We ran r²SCAN+rVV10 on the Sb(N3)3 (10-1) surface (space group P-1) and found that its specific surface energy is 0.24 J m⁻².

When Au3CuIn2 (space group P3m1) is calculated with SevenNet-0 (machine-learned potential) (remark: doubtful: it relaxed to a cell whose proportions differ from the given one's by over 8%), the V/N is 19.7 A^3/atom.

We ran DFT-HSE06 on PdGeS4 (space group P2/m) (remark: doubtful: it includes the strain energy of another functional's geometry) and found that its formation energy from the elements is -0.26 eV/atom.

We ran DFT-r2SCAN on PrZn2 (space group Imma) and found that its single-axis rms displacement u_rms (Pr, 298 K) is 0.104 Å and its single-axis rms displacement u_rms (Zn, 298 K) is 0.108 Å.

When La3Pb (space group Pm-3m) is calculated with DFT-r2SCAN, the incompressibility is 40 GPa.

We ran DFT-r2SCAN on CePd2Ge2 (space group I4/mmm) and found that its principal component of the electric field gradient at the palladium site is 1.92 ×10²¹ V/m², its EFG asymmetry (Pd) is 0.04, its magnitude of the Pd quadrupole coupling constant is 30.6 MHz, its highest NQR transition frequency for Pd is 9.17 MHz, its principal component of the electric field gradient at the germanium site is 5.72 ×10²¹ V/m² and its EFG asymmetry (Ge) is 0.02.

We ran HSE06+BSE on delafossite CuGaO2 and found that its electron–hole binding energy of the lowest direct excitonic state is 0.330 eV and its index of refraction at 589 nm (excitons included) is 2.478.

We ran DFT-r2SCAN on YbIn (space group Pm-3m) (remark: metallic, and in good metals electrons carry most of the heat) and found that its ratio of bulk modulus to shear modulus is 1.94, its longitudinal sound velocity is 2.99 km/s, its transverse speed of sound is 1.65 km/s, its Debye velocity is 1.84 km/s, its Debye temperature is 183 K and its κ_min is 0.39 W m⁻¹ K⁻¹.

When Zr3Ti2AlSi2N (space group Cmcm) is calculated with DFT-r2SCAN, the formation energy from the elements is -1.07 eV/atom.

We ran r²SCAN+rVV10 on C2H6O6S2Zn (space group Cc) and found that its mean net atomic charge of Zn from Bader analysis is 1.41 e, its mean net atomic charge of H from Bader analysis is 0.28 e, its mean net atomic charge of C from Bader analysis is 0.40 e, its mean net atomic charge of O from Bader analysis is -1.29 e and its mean net atomic charge of S from Bader analysis is 1.93 e.

We ran DFT-HSE06 on a Cu antisite on the In site in CuInHfS4 (space group Imma) (remark: further charges may be stable) and found that its acceptor ionization energy (-/0) is 0.23 eV, its (-/0) charge transition level below the CBM is 1.06 eV, its (2-/-) charge transition level above the VBM is 0.97 eV and its (2-/-) charge transition level below the CBM is 0.32 eV.

We ran DFT-r2SCAN on Cu2Ag3Au3 (space group Immm) and found that its ρλ figure of merit along the worst transport axis is 10.6 ×10⁻¹⁶ Ω m².

We ran MS0 on Zr3Co8In (space group P3m1) (spins ferromagnetic) and found that its N(E) within ~0.4 eV of EF is 0.616 states/eV per atom, its spin polarization ratio near the Fermi energy is 1.87 % and its highest spin magnetic moment among all atomic sites is 1.509 μ_B.

When AgAlSiO4 (space group I-4) is calculated with DFT-r2SCAN, the E_hull is 30 meV atom⁻¹, the cohesive energy per atom is 5.73 eV/atom and the crystal density is 3.97 g/cm^3.

We ran r²SCAN+rVV10 on cubic LiCl(100) deposited on orthorhombic ScAlN2(010) [wurtzite (10-10)] and found that its work of separation W_sep is 0.94 J m⁻², its minimum distance across the interface d_min is 2.02 Å and its interface dipole is 0.36 eV.

When KNpH2Br8 (space group P-1) is calculated with r²SCAN+rVV10, the magnetization M is 0.00 μ_B/atom.

We ran DFT-HSE06 on Gd3Si6N11 (space group P4bm) and found that its calculated smallest direct gap is 4.14 eV and its calculated band gap with SOC is 3.97 eV.

When NiU3O10 (space group P-1) is calculated with r²SCAN+U, the unsigned on-site spin magnetic moment (Ni, w/ SOC) is 1.69 μ_B.

We ran DFT-r2SCAN on the perovskite MnVO3 (120) surface (space group Pnma) and found that its specific surface energy is 0.82 J m⁻².

When Bi(0001) on top of WO3(001) is calculated with r²SCAN+rVV10 with HSE06 band edges, the n-type Schottky barrier height is 0.393 eV.

We ran HSE06+SOC on electrons in CaCd2As2 (space group P-3m1) and found that its Seebeck coefficient at 300 K and a carrier concentration of 1e+18 cm⁻³ is -193 μV K⁻¹, its Seebeck coefficient at 300 K and a carrier concentration of 1e+19 cm⁻³ is -69 μV K⁻¹ and its Seebeck coefficient at 300 K and a carrier concentration of 1e+20 cm⁻³ is -41 μV K⁻¹.

When Fe2Pd9Sb (space group P4/mmm) is calculated with DFT-r2SCAN, the unsigned on-site spin magnetic moment (Fe, w/ SOC) is 3.61 μ_B.

When Pd4PtAu4 (space group I4/mmm) is calculated with DFT-r2SCAN, the modulus of elasticity in shear is 46.6 GPa, the tensile modulus is 129 GPa, the Poisson ratio (ν) is 0.38, the crystal density is 16.2 g/cm^3, the bulk modulus (K) is 180 GPa and the universal elastic anisotropy (AU) is 0.84.

We ran r²SCAN+rVV10 on Ba3SrPd (space group Pmn21) and found that its modulus of elasticity in shear is 6.9 GPa, its tensile modulus is 17.7 GPa, its Poisson ratio (ν) is 0.28, its crystal density is 3.94 g/cm^3, its bulk modulus (K) is 13.4 GPa and its universal elastic anisotropy (AU) is 0.93.

We ran DFT-r2SCAN on Ta2ZnGa2Al3 (space group P-4m2) and found that its DOS at EF is 0.23 per eV per atom.

We ran DFT-r2SCAN on Sc3RuRh2Ga3 (space group P-62m) and found that its DOS at EF is 0.77 per eV per atom.

We ran Boltzmann equation in r²SCAN, with Sr's mass set to 138.9 on SrLaAlSiO6 (space group F-43m) (temperature: 600, mass of: Sr, mass: 138.9) and found that its coherence fraction κC/(κP + κC) at 600 K from r2SCAN BTE calculations with one element's mass modified is 14.00 %, its Γ_4ph/Γ_total of heat-carrying phonons at 600 K (r2SCAN, BTE, mass of one element changed) is 9.0 %, its phonon mean free path at 50% cumulative lattice thermal conductivity at 600 K (BTE, r2SCAN, one element's mass changed) is 10.9 nm, its κph,a (600 K, r2SCAN BTE, modified mass for one atomic species) is 6.90 W m⁻¹ K⁻¹, its r2SCAN lattice thermal conductivity κ_lat in the b direction at 600 K from the Boltzmann transport equation with one element's mass altered is 6.90 W m⁻¹ K⁻¹ and its κph ∥ c (600 K, phonon BTE, DFT-r2SCAN, modified mass for one element) is 6.90 W m⁻¹ K⁻¹.

When BeO (space group P42/mnm) is calculated with DFT-r2SCAN, the Be–O nearest-neighbor distance is 1.61 Å.

When Ca2MgSn2 (space group P4/mbm) is calculated with DFT-r2SCAN, the modulus of elasticity in shear is 29.7 GPa, the tensile modulus is 72.4 GPa, the Poisson ratio (ν) is 0.22, the crystal density is 3.97 g/cm^3, the bulk modulus (K) is 42.8 GPa and the universal elastic anisotropy (AU) is 0.23.

When Lu2Ge2O7 (space group C2/m) is calculated with DFT-r2SCAN, the effective mass of holes at 29° to the a-axis is 2.2 mₑ, the hole effective mass at 29° from the c* axis is 5.1 mₑ and the hole effective mass along [010] is 11 mₑ.

When the MgAgBi (110) surface (space group F-43m) (slab thickness = 16.4 Å) is calculated with HSEsol (remark: doubtful: it includes the strain energy of another functional's geometry), the specific surface energy is 0.61 J m⁻².

When the crystalline Mo3ZrN4–amorphous HfO2 interface, interfacial oxygen 4.5 nm⁻² is calculated with r²SCAN with HSE06 band edges (remark: a learned potential made the glass; doubtful), the p-type Schottky barrier height is 2.925 eV.